[r2SCAN] Zr₄AuC₂P (No. 187): electronic density of states at the Fermi level N(E_F) = 0.39 per eV per atom
[r2SCAN] Co2RhTe6 (C2/m): electric field gradient V_zz at Co = 1.39 ×10²¹ V/m², η_Q(Co) = 0.46, modulus of the cobalt nuclear quadrupole coupling e²Qq/h = 14.1 MHz, highest Co NQR frequency = 2.96 MHz, electric field gradient V_zz at Rh = -3.34 ×10²¹ V/m², η_Q(Rh) = 0.85
[r2SCAN with HSE06 band edges] Sr(SCN)₂ (strontium thiocyanate) (No. 15), S self-interstitial: ε(2−/1−) − E_v = 3.50 eV, E_c − ε(2−/1−) = 1.51 eV
[PBEsol] NiAg5In4 (C2/m), -1.2% biaxial strain in the (001) plane: mean density of states in a window of roughly ±0.2 eV centred on E_F = 0.419 states/eV per atom, energy relative to the unstrained structure = 2.010 meV per atom, average in-plane stress (tensile positive) = -1.419 GPa
[r2SCAN+D4] TmOI (thulium oxyiodide) (No. 129): shear modulus = 24 GPa, Young modulus = 59 GPa
[rigid-ion Morse (force field)] MgNiO₂ (No. 47), [001] axis strained uniaxially by -1.5%: ω_max(Γ) of the simulation cell = 717.6 cm^-1, energy relative to the unstrained structure = 1.844 meV per atom, stress along the uniaxial loading direction (positive for tension) = -4.332 GPa
[r2SCAN+rVV10] C₁₅H₁₇ClN₂O (No. 2): electron effective mass along a direction 6° from [100] = 6.6 mₑ, m_e* at 8° from the ab-plane normal = 27 mₑ
[r2SCAN] ZnInGa (No. 129) (remark: without LO-TO splitting): ω_max(Γ) = 168 cm^-1